When tetragonal CuMnS2 (space group I-42d) is calculated with DFT-r2SCAN, the interband imaginary permittivity ε″ at 0.5 eV is 15, the interband imaginary permittivity ε″ at 0.75 eV is 3.9, the interband imaginary permittivity ε″ at 1 eV is 1.6, the interband imaginary permittivity ε″ at 1.25 eV is 0.83, the interband imaginary permittivity ε″ at 1.5 eV is 0.45 and the interband imaginary permittivity ε″ at 2 eV is 0.34.
We ran r2SCAN+rVV10 on tetragonal HgNbCl4 (space group P4/mcc) and found that its average volume per atom is 24.4 A^3/atom.
We ran DFT-r2SCAN on NaLa8LuSi6O26 (space group P3) and found that its net magnetic moment μ is 0.00 μB/atom.
We ran DFT-r2SCAN on tetragonal Sc4Pd3Ga16 (space group P4/mmm) and found that its interband imaginary permittivity ε″ at 0.5 eV is 40, its interband imaginary permittivity ε″ at 0.75 eV is 44, its interband imaginary permittivity ε″ at 1 eV is 39, its interband imaginary permittivity ε″ at 1.25 eV is 41, its interband imaginary permittivity ε″ at 1.5 eV is 44 and its interband imaginary permittivity ε″ at 2 eV is 33.
When Co81Zr19 amorphous alloy is calculated with DFT-r2SCAN (remark: a learned potential made the glass), the cv (harmonic, 100 K) is 0.231 J/(g K), the cv (harmonic, 150 K) is 0.299 J/(g K), the cv (harmonic, 200 K) is 0.331 J/(g K), the cv (harmonic, 250 K) is 0.348 J/(g K), the cv (harmonic, 300 K) is 0.358 J/(g K) and the cv (harmonic, 400 K) is 0.369 J/(g K).
We ran DFT-r2SCAN on tetragonal SrCd11 (space group I4_1/amd) and found that its elastic modulus c11 is 92.3 GPa, its elastic modulus c12 is 36.9 GPa, its elastic modulus c13 is 34.7 GPa, its elastic modulus c33 is 96.7 GPa, its elastic modulus c44 is 27.4 GPa and its elastic modulus c66 is 19.3 GPa.
When MgIr2O6 (space group P42/mnm) is calculated with DFT-HSE06, the calculated bandgap energy is 1.00 eV.
We ran DFT-r2SCAN on orthorhombic Y3O4Br (space group Cmcm) and found that its energy above the convex hull is 0.0 meV per atom, its cohesive energy per atom is 6.76 eV atom⁻¹ and its mass density is 4.93 g/cm³.
We ran DFT-r2SCAN on monoclinic TiNb6Rh2 (space group C2/m) and found that its shear modulus is 68.8 GPa, its elastic modulus (E) is 185 GPa, its Poisson ratio (ν) is 0.34, its mass density is 8.90 g/cm³, its inverse volume compressibility is 194 GPa and its universal anisotropy factor AU is 0.15.
We ran r2SCAN+U on MgV2O6 (space group C2/c) and found that its net magnetic moment μ is 0.00 μB/atom.
We ran BLYP on YCo2NiB (space group P4/mmm) (on the lattice of YRh2NiB) and found that its calculated bandgap energy is 0.00 eV.
When monoclinic SrSi7N10 (space group Pc) is calculated with DFT-r2SCAN, the energy above the convex hull is 16 meV per atom, the cohesive energy per atom is 5.89 eV atom⁻¹ and the mass density is 3.32 g/cm³.
When Rb2CaHgBr6 (space group P21/c) is calculated with r2SCAN+rVV10, the E_f is -1.66 eV atom⁻¹.
When a S_O-Hf_Si pair in alpha-quartz silica is calculated with PBE0 (remark: Hf_Si–S_O(+3) may not be converged; the host may rearrange around Hf_Si–S_O(+2)), the E(+3/+2) - E_VBM is 1.22 eV.
When triclinic Fe2(C2O4)(HPO4)2·2H2O (space group P-1) is calculated with r2SCAN+U+rVV10, the phonon free energy Fph(50 K) is 148 meV per atom, the phonon free energy Fph(100 K) is 147 meV per atom, the phonon free energy Fph(200 K) is 141 meV per atom, the phonon free energy Fph(298 K) is 130 meV per atom, the phonon free energy Fph(600 K) is 69 meV per atom and the phonon free energy Fph(1000 K) is -57 meV per atom.
We ran DFT-HSE06 on the Sn_Bi defect in tetragonal bismuth pentafluoride (space group I4/m) and found that its E(+1/0) - E_VBM is 1.81 eV, its E_CBM - E(+1/0) is 2.30 eV, its E(0/-1) - E_VBM is 1.98 eV and its E_CBM - E(0/-1) is 2.14 eV.
When rhombohedral BiZnO3 (space group R3) is calculated with DFT-r2SCAN, the aa component of the lattice thermal conductivity tensor at 300 K (BTE with r2SCAN force constants) is 2.04 W m-1 K-1, the BTE-calculated b-direction phonon thermal conductivity κph at 300 K in r2SCAN is 2.04 W m-1 K-1, the lattice thermal conductivity κL in the c direction at 300 K from the phonon BTE with the r2SCAN functional is 1.90 W m-1 K-1, the cutoff MFP giving half of the total lattice thermal conductivity at 300 K by the BTE with the r2SCAN meta-GGA is 23.5 nm, the isotopically pure average lattice thermal conductivity at 300 K (r2SCAN, BTE) is 1.99 W m-1 K-1 and the Γ_4ph/Γ_total of heat-carrying phonons at 300 K (r2SCAN, BTE) is 10.8 %.
We ran Meep, on r2SCAN on Sc3ZrRu4 (space group Im-3m) (gap: HSE06, wavelength: 365, period: 100, width: 30, height: 150) and found that its wire-grid polarizer extinction ratio at 365 nm is 50.4 dB and its TM transmittance of the wire-grid polarizer at 365 nm is 60 %.
When Sr4LaFe4CrO15 (space group Cm) is calculated with r2SCAN+U, the energy above the convex hull is 44 meV per atom and the mass density is 5.72 g/cm³.
We ran r2SCAN + spin-orbit coupling on orthorhombic BaTeS2 (space group Imm2) and found that its valence-band spin splitting is 12 meV, its valence-band linear Rashba/Dresselhaus spin-splitting coefficient is 0.34 eV Å and its spin splitting ΔCB is 160 meV.
When rhombohedral K5HF4 (space group R-3m) is calculated with PET-MAD-S 1.6 (machine-learned potential), the K0 is 29 GPa.
When orthorhombic Ru2Si (space group Pnma) is calculated with isotropic Eliashberg theory in r2SCAN, the isotropic Eliashberg Tc is 0.8 K.
When M'-LuTaO4 (space group P2/c) is calculated with SCAN, the directionally averaged hole effective mass (harmonic mean) is 1.981 m0.
We ran r2SCAN+rVV10 on Cmcm CaAg(010) on P21/c As2Se3(010) and found that its shortest interatomic distance across the interface is 2.61 Å and its interface dipole potential step ΔV is -2.01 eV.
When cubic YNiSb (space group F-43m) (at T = 300 K) is calculated with DFT-r2SCAN, the ω at 50% κph accumulation (100 nm grains) is 105 cm⁻¹ and the ω at 90% κph accumulation (100 nm grains) is 147 cm⁻¹.
When monoclinic Zr3Fe2Pd2As4 (space group Pm) is calculated with DFT-r2SCAN, the magnetic polarization J is 0.25 T and the spin polarization ratio at the Fermi level is -48 %.
When the Sb_Se defect (site 2 of 2) in orthorhombic selenium dioxide (space group Pmc2_1) (1 of 8 replaced) is calculated with MVS, the total spin magnetic moment of the cell is 1 μB and the largest single-site spin moment (m_max) is 0.271 μB.
When triclinic C26H24Cl2CoN8O10S2 (space group P-1) is calculated with r2SCAN+rVV10, the average volume per atom is 10.2 A^3/atom.
We ran DFT-r2SCAN on tetragonal Sc2Ni5AlB2 (space group P4/mbm) and found that its DOS(EF) is 0.70 per eV per atom.
We ran r2SCAN and HSE06 on monoclinic CuZnV2O7 (space group C2) and found that its static k value is 8.7.
We ran r2SCAN with HSE06 band edges on the Mn_Zr defect in tetragonal zirconia and found that its unpaired electron number in the q = +3 state is 0.00, its unpaired electron number in the q = +1 state is 2, its unpaired electron number in the q = 0 state is 3, its unpaired electron number in the q = -1 state is 4 and its unpaired electron number in the q = -2 state is 5.
When monoclinic Y6Sb3AsS2 (space group C2/m) is calculated with r2SCAN+rVV10, the elastic modulus c11 is 136 GPa, the elastic modulus c12 is 38.4 GPa, the elastic modulus c13 is 55.2 GPa, the elastic modulus c22 is 136 GPa, the elastic modulus c23 is 55.3 GPa and the elastic modulus c33 is 125 GPa.